compound & symmetry & method & result \\
\hline
YNiPb & P6$_3$/mmc & HSE12s+SOC & volume of the unit cell 126.8 Å³; number of formula units Z 2; volume per atom 21.13 Å³ \\
Sr$_2$TlInBr$_6$ & R3 & r2SCAN meta-GGA & cell volume (hexagonal axes) 1174 Å³; number of atoms in the cell 30; volume per atom 39.13 Å³ \\
Zn$_2$TeSe & R-3m & PET-OMat-S (machine-learned potential) & conventional cell volume (hexagonal axes) 260.7 Å³; number of formula units Z 3; volume per atom 21.72 Å³ \\
Sr$_6$BiO$_8$ & Fm-3m & r2SCAN meta-GGA & cell volume V 1076 Å³; number of atoms in the cell 60 \\